DFT results

1. Fr$_{2}$NaNiF$_{6}$ (I4/mmm, No. 139): HSE06 hybrid DFT size of the largest magnetic moment inside any nickel atomic sphere 0.86 μ_B
2. LaBiIn$_{2}$O$_{6}$ (P$\bar{6}$m2, No. 187): SevenNet-l3i5 (machine-learned potential) enthalpy of formation -1.9 eV/atom
3. Yb2(C2O4)(HPO3)2·4H2O (P-1): r2SCAN meta-GGA magnitude of the Yb spin magnetic moment with spin-orbit coupling 0.88 μ_B, total spin mag. moment incl. SO coupling 0.92 μB per formula unit
4. ZrMo2SiC4 (P3m1): HSE06 hybrid DFT average volume per atom 13 Å^3/atom
5. PrNi$_{2}$B$_{2}$C (I4/mmm, No. 139): r2SCAN meta-GGA Pr 5d PDOS at E$_{F}$ (states/eV/Pr atom) 0.44, Ni 3d PDOS at E$_{F}$ (states/eV/Ni atom) 0.55, B 2p PDOS at E$_{F}$ (states/eV/B atom) 0.18, C 2p PDOS at E$_{F}$ (states/eV/C atom) 0.065
6. Pr6Si4S17 (P-1): HSE06 hybrid DFT (remark: 4f levels left out) calculated E$_{g}$ 3.5 eV
7. Co5MnO12 (C2/m): r²SCAN+U+rVV10 calculated E$_{g}$ 1.4 eV
8. Cs3YTa2O8 (P-3m1): r²SCAN shifted to the HSE06 gap n$_{⊥c}$ (λ = 589 nm) 1.80, n$_{c}$(589 nm) 1.82
9. CuZn2Al (Pmm2): DFT (PBEsol) ν$_{VRH}$ 0.358, speed of sound (longitudinal, polycrystalline) 4.772 km s⁻¹, shear sound speed (polycrystalline) 2.247 km s⁻¹, Debye temperature from elastic wave velocities 316.3 K
10. NaEu$_{4}$S$_{5}$ (I4/m, No. 87): HSE06 hybrid DFT calculated band gap in one spin channel 3.45 eV
11. BaS$_{3}$ (Aea2, No. 41), +2.4% uniaxial strain along [010]: r2SCAN meta-GGA lowest ω$_{opt}$(Γ) (< 0 if imaginary) 46.12 cm-1, relative permittivity ε$_{r}$ (electronic contribution, averaged over directions) 4.517, directionally averaged long-wavelength refractive index 2.125
12. Pt$_{2}$AuGa$_{4}$ (C2/m, No. 12): r2SCAN meta-GGA elastic stiffness constant C$_{46}$ 4.9 GPa